DFT results

Formula  Space group  Method  AFQMC cohesive energy density [eV/Å³]
wurtsalt ZnZrN2  P3m1  derived from r²SCAN and from AFQMC on cohesion (with the RPA's size correction)  0.4432